BiPtSr2 (I4/mmm) was studied in r2SCAN with spin-orbit coupling, where its band gap calculated with r2SCAN including spin-orbit coupling equals 0.26 eV and its topological gap Δ_topo at the r2SCAN level equals 0.00 eV.